Simulation summary

Cs2RuO2Cl4 (space group I4/mmm) by PBE => net moment 0.00 μB per formula unit
Y6CrSi2S14 (space group P1) by r²SCAN => net moment 0.00 μB per formula unit
SeO (space group Ama2, no. 40) by r²SCAN+rVV10 => magnetic moment per formula unit 0.00 μB
NiCuO4 (space group Imma, no. 74) by PBEsol (remark: another spin order may be lower) => net magnetic moment 0.65 μB per formula unit
Cu2MnWTe5 (space group P3, no. 143) by r²SCAN+rVV10 (remark: the magnetic order is undecided) => magnetic moment 3.65 μB per formula unit
Pd5Se8 (space group P-1, no. 2) by r²SCAN => total spin moment 0.00 μB per formula unit
TcRuAl2 (space group P4/mmm, no. 123) by PBEsol => magnetic moment per formula unit 0.00 μB
Li2CoOSe (space group I4/mmm, no. 139) by r²SCAN => magnetic moment per formula unit 0.00 μB
TlSbO4 (space group P2/c, no. 13) by r²SCAN => net moment per formula unit 0.00 μB
NiSe (space group R3m) by r²SCAN+rVV10 (remark: the magnetic order is undecided) => total spin moment 0.00 μB per formula unit
Li3Pt2 (space group R-3m) by rev-vdW-DF2 => total magnetic moment per formula unit 0.00 μB
NbMoCo6 (space group P4/mmm, no. 123) by LDA (remark: another spin order may be lower) => magnetic moment per formula unit 3.06 μB
InGaN2 (space group P3m1, no. 156) by HSE06 => total spin moment 0.00 μB/formula unit
V2C (space group Pnnm, no. 58) by r²SCAN => net moment 0.00 μB per formula unit
Hf2GeSiO8 (space group I-4, no. 82) by r²SCAN => net magnetic moment 0.00 μB/formula unit
MoGe2O6 (space group C2/c, no. 15) by HSEsol => total spin moment 2.00 μB per formula unit
CrGe3O8 (space group Cmmm) by r²SCAN => magnetic moment 0.00 μB per formula unit
Li2Ca6Mg3ZrS12 (space group C2/m, no. 12) by r²SCAN+rVV10 => magnetic moment 0.00 μB per formula unit
CaRhBe4Ge2 (space group P4/mmm, no. 123) by r²SCAN => total spin moment 0.00 μB per formula unit
ZrTaCoSi2 (space group F222, no. 22) by r²SCAN (remark: another spin order may be lower) => net moment 2.02 μB per formula unit
Ta2MnFeRu4 (space group I4/mmm) by r²SCAN+rVV10 (remark: another spin order may be lower) => total spin moment per formula unit 8.68 μB
GdRu2Si2 (space group I4/mmm, no. 139) by PBEsol => total spin moment 7.1 μB/formula unit
BiRuTe (space group P21/c, no. 14) by r²SCAN+rVV10 => magnetic moment per formula unit 0.00 μB
HgAlS2 (space group P21/c, no. 14) by r²SCAN+rVV10 => magnetic moment 0.00 μB/formula unit
K3AcNp2Se6 (space group C2/m, no. 12) by r²SCAN+rVV10 => net moment 8.00 μB/formula unit
SmTh (space group Fd-3m) by r²SCAN (remark: 4f moments left out) => total spin moment 0.00 μB per formula unit
Ba4Fe2In2O9 (space group Fmmm, no. 69) by PBE+U => total spin moment 0.00 μB per formula unit
Fr2OsCl6 (space group Fm-3m) by r²SCAN+rVV10 => total spin moment 2.00 μB per formula unit
Sr4Mn3O8Cl2 (space group I4/mmm) by r²SCAN => total spin moment 0.00 μB/formula unit
YHfSb (space group P4/nmm, no. 129) by r²SCAN => magnetic moment 0.00 μB per formula unit
LaInAs (space group P4/nmm, no. 129) by r²SCAN+rVV10 => net magnetic moment 0.00 μB/formula unit
NaBaAs (space group P-62m) by r²SCAN+rVV10 => net magnetic moment per formula unit 0.00 μB